DFT results

crystal; space group; theory; remark; result
MgOsF6; R-3; r2SCAN shifted to the HSE06 gap; -; "long-wavelength limit of the optical refractive index n∞ 1.57; high-frequency dielectric constant 2.46; optical constant n at 589 nm 1.61; birefringence in the long-wavelength limit 0.016; optical birefringence at 589 nm 0.038; direct-transition absorption onset at α = 1 × 10⁴ cm⁻¹ 2.33 eV"
Na2YScO4; P2/m; r²SCAN; -; "mean Bader charge on sodium atoms 0.86 e; mean Bader charge on yttrium atoms 2.14 e; mean Bader charge on scandium atoms 2.06 e; mean Bader charge on oxygen atoms -1.48 e"
Mg2RhCu3; R-3m; r²SCAN; -; "shear elastic modulus 48.2 GPa; Young's modulus 127 GPa; Poisson ratio 0.32; ρ 6.56 g/cm³; bulk modulus 120 GPa; universal anisotropy index A^U 0.29"
KCuFe(PO4)2; P21/c; r2SCAN+U; -; "maximum local moment m_max 4.03 Bohr magnetons; spontaneous magnetization 0.00 T; energetic preference for ferromagnetism over the lowest-lying alternative ordering -24 meV per magnetic atom"
SnAs3Te6; P21/m; r2SCAN+rVV10; -; "mean Bader charge on tin atoms 0.75 e; mean Bader charge on arsenic atoms 0.15 e; mean Bader charge on tellurium atoms -0.20 e"
Rh5Zn4Ga; P4/mmm; r²SCAN; -; g(EF) 0.38 per eV per atom
La7Ni16; I-42m; GGA-PBEsol; -; incompressibility 112 GPa
C6H9IS3; P-1; r2SCAN+rVV10; -; "hull distance 192 meV atom⁻¹; energy of cohesion 4.06 eV per atom; ρ 1.98 g/cm³; SOC-corrected formation energy 0.041 eV per atom"
Ag2BiAlS4; Pmn21; r²SCAN; signs depend on the cell's orientation; "piezoelectric stress coefficient e15 0.19 C/m2; piezoelectric stress coefficient e24 -0.17 C/m2; piezoelectric stress coefficient e31 -0.01 C/m2; piezoelectric stress coefficient e32 -0.16 C/m2; piezoelectric stress coefficient e33 0.51 C/m2"
ScSiTe3; P-31m; r2SCAN+rVV10; -; calculated E_gap 0.8 eV
B2 YIr; Pm-3m; r²SCAN; -; incompressibility 137 GPa
NaInPaCl6; P-31c; r2SCAN+rVV10; -; "number of electrons in occupied 5s states per In atom 1.9; centroid of the occupied In 5s PDOS (E_VBM = 0) -3.14 eV; number of electrons in occupied 5p states per In atom 0.7; number of electrons in occupied 6d states per Pa atom 2.1; number of electrons in occupied 5f states per Pa atom 1.8; centroid of the occupied Pa 5f PDOS (E_VBM = 0) -1.56 eV"